[r2SCAN with HSE06 band edges] hexagonal delafossite YCuO2, oxygen vacancy, in the growth that favours it most (remark: further charges may be stable): midgap formation energy = 3.96 eV
[DFT-r2SCAN] BaYCuS3 (#11): hull distance = 35 meV atom⁻¹, cohesive energy per atom = 5.11 eV/atom, volumetric mass density = 4.40 g/cm3
[r2SCAN with spin–orbit coupling] Cu2ZnSiTe2Se2 (C2), electrons (remark: The undoped crystal's own electrons and holes change the coefficient by 10 μV/K or more up to 10¹⁸ per cm³ at 900 K, and the second set's often at heavier doping and lower temperature too. Those values hang on the gap, and on giving electrons and holes the same relaxation time. r2SCAN usually makes a gap too narrow. HSE06 gives these bands a gap of 1.24 eV): max. power factor/τ (T = 300 K) = 4.9 ×10¹⁰ W/(m K² s), max. power factor/τ (T = 600 K) = 15 ×10¹⁰ W/(m K² s), max. power factor/τ (T = 900 K) = 29 ×10¹⁰ W/(m K² s)
[DFT-r2SCAN] Sr4Pt4Si (#86): ε_2^inter(3 eV) = 6.2, ε_2^inter(5 eV) = 5.6
[r2SCAN+U] Fe3V5O16 (#3): iron 3d density of states at the Fermi energy per eV per iron atom = 0.008, vanadium 3d density of states at the Fermi energy per eV per vanadium atom = 0.036, oxygen 2p density of states at the Fermi energy per eV per oxygen atom = 0.004
[DFT-r2SCAN] Sc2GeSe (#166): shear modulus = 50.6 GPa, Young's modulus (Y) = 125 GPa, ν = 0.24, volumetric mass density = 4.80 g/cm3, bulk modulus B = 79.7 GPa, A^U = 0.43
[r2SCAN+rVV10 shifted to the HSE06 gap] Pu3TeCl7 (P3m1): RI at 589 nm (polarization ⊥ c) = 2.03, refractive index along the c axis at 589 nm = 1.82
[r2SCAN+rVV10] Hg3Ga2I2 (#10): unscreened Drude plasma frequency ħω_p = 3.13 eV, lowest of the three principal unscreened plasma energies = 1.47 eV, lowest plasmon energy ħω_pl = 13.15 eV, fraction of incident sunlight absorbed by an opaque specimen = 59 %, visible light transmittance of a 10 nm film = 59 %, width of the photon-energy range with hyperbolic dispersion = 1.43 eV
[DFT-r2SCAN] FePd12Al3 (P4/mmm): net magnetization = 0.0 μB per atom
[DD-RSH-CAM] BaZrWN4 (#11), neutral nitrogen vacancy (site 2 of 3), 28-atom cell: calculated maximum gap around the Fermi energy = 1.072 eV, calculated energy gap between occupied and unoccupied states = 1.034 eV, total magnetization of the cell = 1 μ_B, largest local spin magnetic moment μ_spin = 0.126 μ_B
[DFT-r2SCAN] Ca3Cu5Ga6 (#59): avg. Bader charge (Ca) = 1.36 e, avg. Bader charge (Cu) = -0.51 e, avg. Bader charge (Ga) = -0.25 e
[DFT-r2SCAN] Ba6PtAu2Zn (#146): V_zz at the Zn nucleus = 0.96 ×10²¹ V/m², electric field gradient asymmetry η at the zinc nucleus = 0.00, absolute value of the nuclear quadrupole coupling constant of zinc = 2.84 MHz, Zn NQR frequency ν_NQR (highest line) = 0.851 MHz
[r2SCAN+SOC] Ti2RhCuAl2 (#187): formation energy = -0.6 eV/atom
[DFT-r2SCAN] ZrO2 glass, selenium replacing zirconium, mean over sites (remark: the same calculation in HSE06 failed its lab check; a learned potential made the glass): double donor level (2+/+) above E_v = 1.12 eV, donor level (+/0) above E_v = 0.29 eV, acceptor level (0/−) above E_v = 2.91 eV, transition level (2+/0) above E_v = 0.70 eV
[DFT-r2SCAN] a-Zr0.8La0.2O1.9/ML WSe2 interface (remark: a learned potential made the glass; this method failed its lab check): density of the insulating layer = 5.464 g/cm3, optical dielectric constant of the insulator = 4.407
[DFT-r2SCAN] Y3Pd2Ga7 (#65): resistivity × MFP, worst axis = 36.8 ×10⁻¹⁶ Ω m²
[DFT-r2SCAN] ZrNb2As (#63): formation energy = -0.7 eV/atom
[r2SCAN with spin–orbit coupling] Ba3Al4O9 (P-1), holes (remark: The holes are so heavy that they may hop rather than move in bands, which the calculation assumes): max. power factor/τ (T = 300 K) = 3.4 ×10¹⁰ W/(m K² s)
[B3PW91] CsTaOCl4 (#5): calculated electronic band gap = 4.7 eV
[DFT-r2SCAN] Ta2Ru3Pd3 (#47): CIELAB lightness = 83, CIELAB red-green coordinate a* = 1, colour coordinate b* = 0.00, colour coordinate C* (CIELAB) = 1
[DFT-r2SCAN] rutile TiO2 (#136), complex formed by magnesium replacing titanium and niobium replacing titanium (remark: sensitive to the host's soft mode): pair binding energy (Mg(Ti)²⁻ + Nb(Ti)⁺ ⇌ (Mg(Ti)–Nb(Ti))⁻, energy cost of separating the pair) = 0.05 eV
[HSEsol] BiCdO2Cl (#11): formation energy = -1.3 eV/atom
[DFT-r2SCAN] SrAu2Al3 (C2/m), (11-3) surface, ending in Au over Al: surface energy = 0.9 J/m2
[DFT-PBEsol] TaV2Nb2Si10 (I4/mmm), at 5 GPa: calculated electronic band gap = 0.0 eV